At the rSCAN level, the Mo-V-W compound MoVW2 (F-43m) shows a volume of the unit cell of 242.8 Å³ and a number of formula units Z of 4.
At the PBEsol level, wurtzite-derived ZnSiN2 shows a conventional cell volume (16 atoms) of 164.2 Å³.
According to PBE+D3(BJ), rock-salt CdO has a unit cell volume of 105.2 Å³ and a number of formula units Z of 4.
According to PBEsol, C (Fd-3m) has a unit-cell volume (8 atoms) of 44.84 Å³ and a volume per atom of 5.604 Å³.
At the r2SCAN level, the Y-Cu-Ag-Zn compound Y4CuAg2Zn (R-3m) shows a volume of the conventional unit cell (hexagonal axes) of 547.4 Å³, a number of atoms in the cell of 24 and a volume per atom of 22.81 Å³.
According to PBEsol, the Ti-Nb-V-W compound TiNbVW (F-43m) has a volume of the conventional unit cell of 247.9 Å³ and a number of formula units Z of 4.
At the r²SCAN+rVV10 level, the Cr-Mn-Cu compound Cr10MnCu (C2/m) (remark: doubtful) shows a unit cell volume (24 atoms) of 323.3 Å³ and a volume per atom of 13.47 Å³.
According to PBEsol, hafnium zirconium lead arsenide (HfZr3Pb2As2) (P-6m2) has a cell volume (16 atoms) of 353.4 Å³ and a volume per atom of 22.09 Å³.
According to r2SCAN, Cu3O2 (Cmmm) has a unit cell volume of 155.0 Å³ and a number of atoms in the cell of 10.
According to r²SCAN+rVV10, chromium molybdenum carbide (CrMo2C2) (R-3m) has a cell volume (hexagonal axes) of 165.3 Å³, a number of formula units Z of 3 and a volume per atom of 11.02 Å³.
According to r2SCAN, zinc gallium tin nitride (ZnGa2SnN4) (Pmm2) has a unit cell volume of 99.56 Å³ and a number of formula units Z of 1.
At the LDA level, FeSi-type OsSi shows a cell volume V (8 atoms) of 106.5 Å³.